First-principles data

With DFT (r2SCAN), we obtain for the (21-31) surface of In3GaO6 (R-3) a surface ionization energy of 6.20 eV.

Calculations on KSbS2(102) surface (No. 15) with r2SCAN+rVV10 yield a surface ionization energy of 4.48 eV.

With DFT (r2SCAN), we obtain for AgPtAsS2(001) surface (No. 36) (terminated by S over S and AgPt, from the bulk band edges) a surface ionization energy of 5.80 eV.

With hybrid DFT (HSE06), we obtain for a sheet of UO2F2 an ionization energy of 10.28 eV.

Calculations on the (101) face of magnesium cobalt oxide (MgCoO2) (No. 11) with r2SCAN+U+rVV10 yield a surface ionization energy of 4.61 eV.

With DFT (r2SCAN), we obtain for a 2D sheet of Hf4Se3Te5 (biaxial strain ε∥ = -0.75%) an ionization energy of 4.83 eV.

With DFT (LDA), we obtain for the (110) face of hafnium oxide (HfO2) (No. 29) (film thickness 3.6 Å) a surface ionization energy of 6.59 eV.

With r2SCAN+rVV10, we obtain for the (001) surface of Rb2PtS2 (Immm) (ending in Rb over PtS2, from the bulk band edges) (remark: The ionisation energy lies outside the usual range, so it may be wrong) a surface ionization energy of 1.79 eV.

Calculations on the (001) face of calcium tungsten oxide (Ca2WO5) (No. 5) (terminated by O over Ca, from the bulk band edges) with hybrid DFT (HSE06) yield a surface ionization energy of 6.19 eV.

Calculations on the (10-11) face of barium palladium telluride (BaPdTe) (No. 194) (terminated by a half layer of Ba over Pd, from the bulk band edges) with hybrid DFT (HSE06) yield a surface ionization energy of 2.42 eV.

Calculations on Na6(PO4)2·H2O(001) surface (No. 15) (terminated by O over Na, from the bulk band edges) with hybrid DFT (HSE06) yield a surface ionization energy of 6.51 eV.

With r2SCAN+rVV10, we obtain for the (001) face of calcium magnesium germanide (CaMgGe) (No. 129) (film thickness 14.6 Å) a surface ionization energy of 2.24 eV.